Simulation summary

Q: What does PET-MAD-S 1.6 (machine-learned potential) give for YSc$_2$Ga$_3$N$_6$ (Cm, No. 8)?
A: The cell volume V (Z = 2) is 268.8 Å³ and the volume per atom is 11.20 Å³.

Q: What does HSE06 give for Cs3RbPb2Si2 (P-42c)?
A: The cell volume V is 2887 Å³ and the number of atoms in the cell is 64.

Task: estimate the r2SCAN+rVV10 result for Bi$_2$SiS$_5$ (P2$_1$/c, No. 14).
Answer: cell volume V (Z = 4) 843.5 Å³

Q: What does PBEsol give for titanium dioxide(B)?
A: The cell volume V is 283.9 Å³, the number of atoms in the cell is 24 and the volume per atom is 11.83 Å³.

Task: estimate the LDA result for U$_4$MoCr (P6/mmm, No. 191).
Answer: cell volume V 99.12 Å³ and number of atoms in the cell 6

Q: What does MACE-MPA-0 (machine-learned potential) give for Na$_2$Li$_2$TaNb$_3$O$_{12}$ (R3, No. 146)?
A: The cell volume V (hexagonal axes) is 714.6 Å³ and the number of atoms in the cell is 60.

Task: estimate the PET-MAD-S 1.6 (machine-learned potential) result for W3MoO12 (P4).
Answer: cell volume V 218.3 Å³, number of formula units Z 1 and volume per atom 13.64 Å³

Task: estimate the r2SCAN result for PbCdSn$_2$Se$_4$ (Imma, No. 74).
Answer: cell volume V 858.1 Å³, number of formula units Z 4 and volume per atom 26.82 Å³

Task: estimate the r2SCAN result for Ir$_7$Al (Fm-3m, No. 225).
Answer: cell volume V (Z = 4) 451.2 Å³

Q: What does r2SCAN give for Nb$_2$VMo (C2, No. 5)?
A: The cell volume V (Z = 2) is 129.9 Å³ and the volume per atom is 16.24 Å³.

Q: What does SCAN+rVV10 give for Ca$_2$PdPtH$_8$ (C2/m, No. 12)?
A: The cell volume V (Z = 2) is 253.1 Å³.

Task: estimate the MACE-MPA-0 (machine-learned potential) result for MgNi$_3$S$_4$ (P-43m, No. 215).
Answer: cell volume V (Z = 1) 150.4 Å³

Task: estimate the SCAN result for In$_2$PAs (P-4m2, No. 115).
Answer: cell volume V (4 atoms) 107.4 Å³

Task: estimate the vdW-DF2 result for SnZnSSe (P3m1).
Answer: cell volume V (Z = 1) 125.4 Å³ and volume per atom 31.35 Å³

Task: estimate the r2SCAN result for NaW$_2$N$_3$ (R3m, No. 160).
Answer: cell volume V (hexagonal axes, 18 atoms) 191.0 Å³ and volume per atom 10.61 Å³

Task: estimate the r2SCAN result for Hf2BP (P63/mmc).
Answer: cell volume V 129.0 Å³ and number of atoms in the cell 8

Q: What does PBEsol give for Ti$_2$RuNi$_2$Pt$_5$ (P4/mmm, No. 123)?
A: The cell volume V (10 atoms) is 138.9 Å³.

Q: What does vdW-DF-cx give for Ni$_3$Al$_4$ (C2/m, No. 12)?
A: The cell volume V is 199.1 Å³ and the number of formula units Z is 2.

Task: estimate the LDA result for Si$_4$Ge$_3$C (P-43m, No. 215).
Answer: cell volume V 139.2 Å³ and number of atoms in the cell 8

Task: estimate the TM result for TaNb$_2$C$_3$ (P-62c, No. 190).
Answer: cell volume V (Z = 2) 144.0 Å³

Task: estimate the r2SCAN+D3(BJ) result for Mo$_2$SSe$_3$ (P-3m1, No. 164).
Answer: cell volume V (12 atoms) 237.5 Å³

Q: What does PET-OMat-S (machine-learned potential) give for Nb$_3$WSn$_2$ (Amm2, No. 38)?
A: The cell volume V (12 atoms) is 227.3 Å³.

Task: estimate the r2SCAN result for Ni4In2SnBi5 (P-42m).
Answer: cell volume V 270.6 Å³, number of formula units Z 1 and volume per atom 22.55 Å³

Q: What does LDA give for bismuth oxyselenide (C2/c, No. 15)?
A: The cell volume V is 383.0 Å³ and the number of formula units Z is 4.